Within PET-OMat-S (machine-learned potential), HfZrAuZn (P4mm, #99) is found to have a B0 of 112 GPa. Within DFT-r2SCAN, Gd₃AlCrS₇ (P1, #1) is found to have a spontaneous magnetization of 0.32 T. Within HSE06 + spin-orbit coupling, In0.8125Al0.125Ga0.0625As/In0.6875Al0.25Ga0.0625As0.9375Sb0.0625 on InP(001) is found to have a band offset CBM(In₀.₆₈₇₅Al₀.₂₅Ga₀.₀₆₂₅As₀.₉₃₇₅Sb₀.₀₆₂₅) − CBM(In₀.₈₁₂₅Al₀.₁₂₅Ga₀.₀₆₂₅As) of 0.141 eV, a band offset VBM(In₀.₈₁₂₅Al₀.₁₂₅Ga₀.₀₆₂₅As) − VBM(In₀.₆₈₇₅Al₀.₂₅Ga₀.₀₆₂₅As₀.₉₃₇₅Sb₀.₀₆₂₅) of -0.0225 eV, a computed band gap Eg of In₀.₈₁₂₅Al₀.₁₂₅Ga₀.₀₆₂₅As of 0.635 eV and a computed band gap Eg of In₀.₆₈₇₅Al₀.₂₅Ga₀.₀₆₂₅As₀.₉₃₇₅Sb₀.₀₆₂₅ of 0.754 eV. A (110) slab of B2 ZrZn was studied in DFT-r2SCAN, where its specific surface energy equals 1.9 J/m^2. Electrons in LiSbO3 (Pnna) was studied in HSE06 + spin-orbit coupling, where its S at carrier concentration 1e+18 cm⁻³ and T = 600 K equals -476 μV/K, its S at carrier concentration 1e+19 cm⁻³ and T = 600 K equals -281 μV/K and its S at carrier concentration 1e+20 cm⁻³ and T = 600 K equals -112 μV/K. Ba₂Pd₆AuB (R-3m, #166) was studied in DFT-r2SCAN, where its ρλ figure of merit along the worst transport axis equals 40.4 ×10⁻¹⁶ Ω m². Within PBEsol+DMFT, HfNbPtS6 (P3m1) (-1% uniaxial strain along [11-20]) is found to have a maximum long-time d-shell magnetic moment in the paramagnetic phase of 0.219 μB, a largest equal-time local magnetic moment of any d shell of 1.682 μB and a QP mass enhancement of 1.157. CaNiGe (P2₁/c, #14) was studied in DFT-r2SCAN, where its Ca-3d N(EF) per eV per Ca atom equals 0.17, its Ni-3d N(EF) per eV per Ni atom equals 0.30, its Ge-4s N(EF) per eV per Ge atom equals 0.023 and its Ge-4p N(EF) per eV per Ge atom equals 0.28. Within r²SCAN + spin-orbit coupling, valence-band holes in LaSbO₄ (P2₁/c, #14) is found to have a S at carrier concentration 1e+18 cm⁻³ and T = 900 K of 815 μV/K, a S at carrier concentration 1e+19 cm⁻³ and T = 900 K of 616 μV/K, a S at carrier concentration 1e+20 cm⁻³ and T = 900 K of 419 μV/K and a S at carrier concentration 1e+21 cm⁻³ and T = 900 K of 226 μV/K. TiCoPdAl (F-43m, #216) was studied in DFT-HSE06, where its computed Eg equals 0.0 eV. Within r²SCAN+rVV10, the (001) surface of Sn3WO6 (C2/c) (ending in O over Sn) is found to have a Δz of surface O (positive away from the slab center) of -0.01 Å. Within r²SCAN with HSE06 band edges, the hydrogen vacancy in K₂Sn(NH₂)₆ (R-3, #148) (18f site at (0.04, 0.76, 0.3)) is found to have a ZPL (h⁺ capture at q = -1) of 2.72 eV, a lattice reorganization energy λ (h⁺ capture, initial q = -1) of 0.85 eV, an average vibrational quantum for hole capture by a center of charge -1 of 60 meV, a Huang–Rhys factor (lower bound) for hole capture in the -1 charge state of 14.3, a classical hole capture barrier (q = -1) of 1.02 eV and a vertical emission energy for radiative hole capture by the -1 state of 1.87 eV.